Calculated properties

We ran r2SCAN on Ir$_{7}$Al (Fm$\bar{3}$m) and found that its stiffness coefficient c$_{11}$ is 552 GPa, its stiffness coefficient c$_{12}$ is 240 GPa and its stiffness coefficient c$_{44}$ is 242 GPa.

When holes in Al2CO (R-3m) is calculated with HSE06 with spin–orbit coupling, the (S²σ/τ)_max at T = 300 K is 13 ×10¹⁰ W/(m K² s), the (S²σ/τ)_max at T = 600 K is 26 ×10¹⁰ W/(m K² s) and the (S²σ/τ)_max at T = 900 K is 39 ×10¹⁰ W/(m K² s).

When Cd$_{3}$V$_{4}$(PO$_{4}$)$_{6}$ (P$\bar{1}$) is calculated with r2SCAN+U, the electron occupation of the 2p subshell per oxygen atom is 5.1 and the occupied O 2p band centre relative to the VBM is -4.33 eV.

When Fe2Ni2Pd2Pt (C2/m) is calculated with r2SCAN with spin–orbit coupling, the μ$_{orb}$ of Ni (spins ∥ b) is 0.051 μ_B.

When a N-for-As substitution in CoAs$_{2}$ (P2$_{1}$/c) (site 4e at 0.16 0.13 0.83, in the growth that favours it most) is calculated with r2SCAN with HSE06 band edges, the formation energy in the 0 charge state with the Fermi level at the valence band maximum is 3.03 eV.

When SrHCl (P4/nmm) is calculated with r2SCAN, the modulus of rigidity is 26.2 GPa, the Young's modulus is 65.2 GPa, the ν is 0.24, the theoretical density is 3.51 g/cm³, the B is 42.4 GPa and the universal anisotropy index A^U is 0.24. As measured, it has a density of 3.48 g/cm³ (PbClF type, 298 K).

When ilmenite-type NiTiO$_{3}$ is calculated with r2SCAN+rVV10, the crystal cohesive energy is 6.20 eV per atom.

We ran PBEsol+DMFT on Hf$_{3}$Mn$_{2}$Pd(101) (P4/mmm) (9.0 Å film) and found that its largest paramagnetic-state d-shell local moment at long times is 3.913 μ_B and its largest instantaneous d-shell magnetic moment is 3.985 μ_B.

We ran PBEsol+D3(BJ) on CsAsH (C2/m) (remark: doubtful: it includes the strain energy of another functional's geometry) and found that its enthalpy of formation is -0.3 eV per atom.

When Nb$_{3}$B$_{2}$S (P6$_{3}$/mmc) is calculated with r2SCAN, the abs. cross section per particle volume (small sphere in water, 400–700 nm) is 13 μm²/μm³ and the abs. cross section per particle volume (small sphere in water, 700–1350 nm) is 5.8 μm²/μm³.

We ran r2SCAN with HSE06 band edges on RhPb2 on SiGe(001) (remark: this method failed its lab check) and found that its barrier height Φ$_{Bn}$ is 0.82 eV and its barrier height Φ$_{Bp}$ is 0.21 eV.

We ran r2SCAN+rVV10 on C7H7N2NdO8 (P-1) and found that its stiffness coefficient c$_{24}$ is 2.5 GPa, its stiffness coefficient c$_{25}$ is 10.7 GPa, its stiffness coefficient c$_{26}$ is -8.7 GPa, its stiffness coefficient c$_{34}$ is -3.5 GPa, its stiffness coefficient c$_{35}$ is 5.7 GPa and its stiffness coefficient c$_{36}$ is -4.9 GPa.

When BaNiZnAs$_{2}$(100) (I$\bar{4}$m2) (8.2 Å film) is calculated with vdW-DF, the electronic density of states near the Fermi level (within about 0.2 eV) is 0.517 states/eV per atom.

When scandium monosulfide (100) [Fm$\bar{3}$m] on sodium fluoride (100) [Fm$\bar{3}$m] is calculated with r2SCAN+rVV10, the shortest distance across the interface is 2.98 Å and the interfacial dipole is 0.67 eV.

We ran r2SCAN on La6MgZn5 (Immm) and found that its interband imaginary permittivity ε″ at 0.5 eV is 44, its interband imaginary permittivity ε″ at 0.75 eV is 27, its interband imaginary permittivity ε″ at 1 eV is 32, its interband imaginary permittivity ε″ at 1.25 eV is 34, its interband imaginary permittivity ε″ at 1.5 eV is 30 and its interband imaginary permittivity ε″ at 2 eV is 22.

When a N-for-S substitution in chalcopyrite AgGaS$_{2}$ (in the growth that favours it most) is calculated with r2SCAN with HSE06 band edges, the formation energy in the +2 charge state with the Fermi level at the valence band maximum is 3.46 eV, the formation energy in the +1 charge state with the Fermi level at the valence band maximum is 3.27 eV, the formation energy in the 0 charge state with the Fermi level at the valence band maximum is 2.77 eV and the formation energy in the -1 charge state with the Fermi level at the valence band maximum is 3.52 eV.

We ran r2SCAN with spin–orbit coupling on CB electrons in Ca$_{2}$ZnPN (P2$_{1}$/m) (remark: The undoped crystal's own electrons and holes change the coefficient by 10 μV/K or more up to 10¹⁸ per cm³ at 900 K, and the second set's often at heavier doping and lower temperature too. Those values hang on the gap, and on giving electrons and holes the same relaxation time. r2SCAN usually makes a gap too narrow. HSE06 gives these bands a gap of 1.69 eV) and found that its S at carrier concentration 1e+18 cm⁻³ and T = 900 K is -676 μV/K, its S at carrier concentration 1e+19 cm⁻³ and T = 900 K is -557 μV/K, its S at carrier concentration 1e+20 cm⁻³ and T = 900 K is -361 μV/K and its S at carrier concentration 1e+21 cm⁻³ and T = 900 K is -170 μV/K.

We ran r2SCAN+rVV10 on YMg$_{8}$Cu$_{4}$ (I4/mmm) and found that its theoretical density is 3.77 g/cm³, its energy relative to competing phases is 38 meV/atom, its E$_{coh}$ per atom is 2.79 eV per atom and its DOS at the Fermi level is 0.50 per eV per atom.

We ran HSE06 with spin–orbit coupling on electrons in SnTe (R3m) and found that its S at carrier concentration 1e+20 cm⁻³ and T = 300 K is -72 μV/K and its S at carrier concentration 1e+21 cm⁻³ and T = 300 K is -49 μV/K.

When a neutral Ca vacancy in CaAg5 (F-43m) (24-atom cell, Ca-rich) is calculated with MACE-MPA-0 (machine-learned potential), the E$_{f}$ is 2.6 eV.

When ScUS$_{3}$ (Cmcm) (at 300 K) is calculated with r2SCAN, the frequency below which phonons contribute 50% of κ$_{L}$ in 100 nm grains is 88 cm^-1 and the frequency below which phonons contribute 90% of κ$_{L}$ in 100 nm grains is 219 cm^-1.

When CuIrSnSe$_{4}$ (Imma) is calculated with TASK, the calculated energy band gap is 0.7 eV.

We ran HSE06 on LaCu3Ru4O12 (Im-3) and found that its magnitude of the largest Ru magnetic moment within atomic spheres is 1.08 μ_B and its magnitude of the largest Cu magnetic moment within atomic spheres is 0.68 μ_B.

We ran PET-OMat-S (machine-learned potential) on PtNi$_{2}$Ge$_{4}$ (R$\bar{3}$m) (-1.2% biaxial strain in the (0001) plane) and found that its strain energy E$_{s}$ is 3.749 meV/atom and its average in-plane stress (tensile positive) is -3.071 GPa.

When the cobalt(0001) [P6$_{3}$/mmc]/lithium oxide (111) [Fm$\bar{3}$m] interface is calculated with r2SCAN+rVV10 with HSE06 band edges (remark: this method failed a lab check: a barrier's change between two metals on one substrate), the barrier height Φ$_{Bn}$ is 4.79 eV and the barrier height Φ$_{Bp}$ is 1.88 eV.

We ran r2SCAN+U on CoIr$_{2}$O$_{4}$ (Fd$\bar{3}$m) and found that its modulus of rigidity is 50 GPa and its Young's modulus is 139 GPa.

We ran r2SCAN+rVV10 on Ag$_{2}$AuSbTe$_{4}$ (P2/m) and found that its color coordinate L* is 83, its CIELAB a* is -3, its color parameter b* is -1 and its CIELAB chroma C* is 3.

When spinel Ni$_{3}$Se$_{4}$ (+1.5% biaxial strain in the (001) plane, other dimensions held) is calculated with HSE06, the electronic density of states near the Fermi level (within about 0.4 eV) is 0.435 states/eV per atom, the strain energy E$_{s}$ is 5.488 meV/atom and the average in-plane stress (tensile positive) is 3.308 GPa.

When strontium tungstate (112) [I4$_{1}$/a] deposited on Ba$_{2}$ZrS$_{4}$(110) [I4/mmm] is calculated with r2SCAN+rVV10 with HSE06 band edges, the valence-band edge of the film above that of the substrate is -1.97 eV and the conduction-band edge of the film above that of the substrate is 2.62 eV.

When InGaAs$_{2}$(100) [P$\bar{4}$m2] [zincblende (110)] on zinc selenide (110) [F$\bar{4}$3m] is calculated with r2SCAN+rVV10, the separation work is 1.26 J/m², the minimum film–substrate interatomic distance is 2.41 Å and the interfacial dipole is -0.26 eV.

We ran HSE06 on RbNaRhCl6 (P312) and found that its magnitude of the largest Rh magnetic moment within atomic spheres is 0.68 μ_B.

When Ag$_{2}$PuO$_{4}$ (P2/m) is calculated with r2SCAN, the calculated smallest direct band-gap energy E$_{g}$,dir is 0.76 eV and the calculated fundamental gap including spin–orbit effects is 0.76 eV.